First-principles data

* Ti₄SnSe₈ (#166): r²SCAN+SOC magnetic anisotropy constant K -0.065 MJ/m³, anisotropy energy E_ani -0.032 meV per magnetic atom, total spin magnetisation (μ₀M_spin) 0.07 T
* BaFe₂PAs (#107): GGA-PBEsol lowest optical phonon frequency at Γ (imaginary shown as negative) 101.1 cm^-1
* MgAl₇ (#225): r2SCAN meta-GGA dNN(Al–Al) 2.86 Å, shortest Mg–Al bond length 2.86 Å
* CaFeSi (#67): r²SCAN+rVV10 principal EFG component Vzz at the Si site 0.88 ×10²¹ V/m², EFG asymmetry parameter η at the Si site 0.63
* Pb₄SnSe₂Te₃ (#12), (010) surface plane, 8.9 Å thick layer: r2SCAN meta-GGA valence band maximum below the vacuum level 4.79 eV
* MgCoGe (#129), +1.5% biaxial (001) strain at constant perpendicular cell length: r²SCAN+rVV10 mean density of states in a window of roughly ±0.2 eV centred on EF 0.542 states/eV per atom, E_strain 5.401 meV atom⁻¹, mean in-plane stress σ∥ (positive = tensile) 3.588 GPa
* PdCuAu6 (P4/mmm): r2SCAN meta-GGA volume per atom 16.5 Å^3/atom
* Ca₃Cu₃(PO₄)₄ (#14): r2SCAN meta-GGA shortest P–O bond length 1.51 Å, shortest Cu–O bond length 1.90 Å, shortest Ca–O bond length 2.28 Å
* NaCaSiO₃(OH) (#4), Al-for-Si substitution (AlSi), under the most favorable growth conditions for the defect: r²SCAN with HSE06 band edges (remark: further charges may be stable) formation energy in the +1 charge state with the Fermi level at the valence band maximum 2.09 eV, formation energy in the 0 charge state with the Fermi level at the valence band maximum 1.31 eV, formation energy in the -1 charge state with the Fermi level at the valence band maximum 3.26 eV
* ScSbSe₃ (#160): r²SCAN+SOC (remark: The undoped crystal's own electrons and holes change the coefficient by 10 μV/K or more up to 10¹⁸ per cm³ at 900 K, and the second set's often at heavier doping and lower temperature too. Those values hang on the gap, and on giving electrons and holes the same relaxation time. r2SCAN usually makes a gap too narrow. HSE06 gives these bands a gap of 0.98 eV) undoped electrical conductivity over relaxation time at 600 K 0.0014 ×10¹⁸ per Ω m s, undoped electrical conductivity over relaxation time at 900 K 0.038 ×10¹⁸ per Ω m s
* hessite (silver telluride), holes: r²SCAN+SOC (remark: The undoped crystal's own electrons and holes change the coefficient by 10 μV/K or more up to 10²⁰ per cm³ at 300 K, up to 10²⁰ at 600 K and up to 10²⁰ at 900 K, and the second set's often at heavier doping and lower temperature too. Those values hang on the overlap, and on giving electrons and holes the same relaxation time. r2SCAN can close a real gap. HSE06 gives these bands a gap of 0.03 eV) thermoelectric power (TEP) at 300 K with doping of 1e+18 per cubic centimetre 6 μV K⁻¹, thermoelectric power (TEP) at 300 K with doping of 1e+19 per cubic centimetre 40 μV K⁻¹, thermoelectric power (TEP) at 300 K with doping of 1e+20 per cubic centimetre 145 μV K⁻¹, thermoelectric power (TEP) at 300 K with doping of 1e+21 per cubic centimetre 58 μV K⁻¹
* film of Sc₃Si₅ on diamond(110): r2SCAN meta-GGA interfacial energy 3.41 J m-2
* Mg2AuIn (P4/mmm), neutral Mg vacancy, 32-atom cell, from the pure elements: HSE06 hybrid DFT (remark: doubtful: it includes the strain energy of another functional's geometry) formation energy E_f 1.08 eV
* CaMgSi2O6 (C2/c): r2SCAN meta-GGA formation energy relative to the convex hull 80 meV atom⁻¹, crystal binding energy relative to isolated atoms 6.13 eV/atom, ρ_calc 2.88 g cm⁻³; vs experiment: density 3.28 g/cm³
* ScHfNiSi₂ (#12): r2SCAN meta-GGA reflectivity (450 nm) 42 %, reflectivity (550 nm) 49 %, reflectivity (633 nm) 49 %, reflectivity (650 nm) 49 %
* Sc₄ZnGeC₂ (#187): r2SCAN meta-GGA volume per atom 16.9 Å^3/atom